Calculated properties

Within r²SCAN, ZnGaAsS (R3m) is found to have a conventional cell volume (hexagonal axes) of 255.2 Å³ and a number of formula units Z of 3.
Ge$_{4}$SnS$_{3}$Te$_{2}$ (I4mm) was studied in PET-OMat-S (machine-learned potential), where its conventional cell volume equals 513.5 Å³ and its number of formula units Z equals 2.
Cd5MgS4Te2 (P3m1) was studied in MS0, where its conventional cell volume equals 335.6 Å³ and its number of formula units Z equals 1.
ZrMn$_{3}$Pd$_{12}$ (P4/mmm) was studied in r²SCAN, where its conventional cell volume (16 atoms) equals 242.6 Å³.
PtNiSi$_{2}$ (Pm) was studied in SevenNet-l3i5 (machine-learned potential), where its conventional cell volume (16 atoms) equals 218.9 Å³ and its volume per atom equals 13.68 Å³.
HfZrTaTe$_{4}$Se$_{2}$ (Cm) was studied in HSE06+D3(BJ), where its conventional cell volume (Z = 2) equals 455.3 Å³.
Within SG4, Sr$_{2}$Ni$_{6}$Sn (C2/m) is found to have a conventional cell volume of 294.7 Å³ and a number of atoms in the cell of 18.
LaRh$_{4}$Sn$_{12}$ (Im$\bar{3}$) was studied in r²SCAN, where its conventional cell volume equals 827.9 Å³ and its number of atoms in the cell equals 34.
Within r²SCAN, YGaCl$_{6}$ (Fm$\bar{3}$m) is found to have a conventional cell volume of 990.8 Å³ and a number of formula units Z of 4.
L21 Co$_{2}$TaAl was studied in r²SCAN, where its conventional cell volume (16 atoms) equals 207.0 Å³.
Y$_{3}$Mg$_{2}$Au$_{3}$Zn (Amm2) was studied in r²SCAN, where its conventional cell volume equals 394.2 Å³, its number of atoms in the cell equals 18 and its volume per atom equals 21.90 Å³.
Within SevenNet-l3i5 (machine-learned potential), ScInSi$_{2}$O$_{7}$ (C2) is found to have a conventional cell volume (Z = 2) of 267.1 Å³.
Within HSE, SrCuInSe$_{3}$ (P2$_{1}$/m) is found to have a conventional cell volume (12 atoms) of 295.7 Å³ and a volume per atom of 24.64 Å³.
Ti$_{6}$SnPb (Amm2) was studied in GGA-PBEsol, where its conventional cell volume equals 282.0 Å³ and its number of formula units Z equals 2.
Within PET-OMAD-S (machine-learned potential), CoNiGeSi (Pmc21) is found to have a conventional cell volume (Z = 2) of 97.94 Å³.
Within r²SCAN, Hg$_{2}$Pb$_{2}$TeSe$_{3}$ (Fmm2) is found to have a conventional cell volume of 1150 Å³ and a number of formula units Z of 4.
Ge$_{3}$Sn$_{4}$C$_{3}$ (R3m) was studied in CHGNet 0.3.0 (machine-learned potential) (remark: doubtful: it relaxed to a cell whose proportions differ from the given one's by over 8%), where its conventional cell volume (hexagonal axes) equals 597.8 Å³, its number of atoms in the cell equals 30 and its volume per atom equals 19.93 Å³.
V$_{23}$C$_{6}$ (Fm$\bar{3}$m) was studied in r²SCAN, where its conventional cell volume equals 1315 Å³ and its number of atoms in the cell equals 116.
Within r²SCAN, TiMnSn$_{4}$ (P4/nbm) is found to have a conventional cell volume (12 atoms) of 258.8 Å³.
Within r²SCAN, Ni$_{2}$Ge (P6$_{3}$/mmc) is found to have a conventional cell volume of 69.00 Å³ and a number of formula units Z of 2.
Within BEEF-vdW, BaSrO$_{4}$ (Cmmm) is found to have a conventional cell volume of 194.1 Å³ and a number of formula units Z of 2.
Within PET-OMat-S (machine-learned potential), InGaAsP (Pmc21) is found to have a conventional cell volume of 200.0 Å³, a number of formula units Z of 2 and a volume per atom of 25.00 Å³.
Sc$_{2}$S$_{3}$ (R$\bar{3}$) was studied in r²SCAN, where its conventional cell volume (hexagonal axes, Z = 6) equals 652.5 Å³.
TaMoZn$_{4}$ (F$\bar{4}$3m) was studied in r²SCAN, where its conventional cell volume equals 337.7 Å³, its number of formula units Z equals 4 and its volume per atom equals 14.07 Å³.
Ag$_{2}$Mg$_{2}$O$_{3}$ (R$\bar{3}$m) was studied in r²SCAN, where its conventional cell volume (hexagonal axes) equals 237.7 Å³, its number of formula units Z equals 3 and its volume per atom equals 11.32 Å³.
TaNi$_{4}$Al$_{5}$ (P4/mmm) was studied in r²SCAN, where its conventional cell volume equals 126.5 Å³ and its number of atoms in the cell equals 10.
Within r2SCAN+rVV10, Bi$_{3}$AsTe$_{6}$ (R3m) is found to have a conventional cell volume (hexagonal axes, 30 atoms) of 1001 Å³.
TbHg (Pm$\bar{3}$m) was studied in PET-OMat-S (machine-learned potential), where its conventional cell volume (2 atoms) equals 52.15 Å³ and its volume per atom equals 26.08 Å³.
Within r2SCAN+rVV10, La6SiSb2Se3 (C2/m) is found to have a conventional cell volume of 740.6 Å³ and a number of atoms in the cell of 24.
IrSi (P4/nmm) was studied in GGA-PBEsol, where its conventional cell volume (4 atoms) equals 54.96 Å³.
AlSc2N3 (Immm) was studied in PET-MAD-S 1.6 (machine-learned potential), where its conventional cell volume (12 atoms) equals 124.2 Å³.
Within r2SCAN+rVV10, SrGaSbO (P6$_{3}$mc) is found to have a conventional cell volume of 186.3 Å³ and a number of atoms in the cell of 8.